DFT results

[PBE] Li3Co2SbO6 (C2/m): volume of the conventional unit cell (Z = 2) = 235.0 Å³
[r²SCAN] TiWRh6 (P-6m2): volume of the conventional unit cell (Z = 1) = 111.8 Å³
[PBEsol] MnIrCoNi5 (Pmmm): volume of the conventional unit cell (Z = 1) = 89.30 Å³
[r²SCAN] Sc4SiC2Bi (P-6m2): volume of the conventional unit cell = 141.0 Å³, number of atoms in the cell = 8
[PBE] CaFeAlTe4 (P3m1): volume of the conventional unit cell = 238.6 Å³, number of atoms in the cell = 7
[LDA] body-centered cubic K: volume of the conventional unit cell = 117.2 Å³, number of atoms in the cell = 2
[PBEsol] InAlN2 (I-42d): volume of the conventional unit cell = 203.3 Å³, number of formula units Z = 4
[PET-OMat-S (machine-learned potential)] Cs2Te3 (Cmc21): volume of the conventional unit cell = 966.2 Å³, number of formula units Z = 4
[r²SCAN] ScFe2 (Fd-3m): volume of the conventional unit cell (24 atoms) = 349.0 Å³
[PBEsol] La2AsSe (P4/mmm): volume of the conventional unit cell = 111.4 Å³, number of formula units Z = 1, volume per atom = 27.85 Å³
[PBE] Cd2SbBr (R-3m): volume of the conventional unit cell (hexagonal axes) = 349.9 Å³, number of atoms in the cell = 12
[r²SCAN+rVV10] MgZnS2 (R-3m): volume of the conventional unit cell (hexagonal axes, 12 atoms) = 201.2 Å³, volume per atom = 16.77 Å³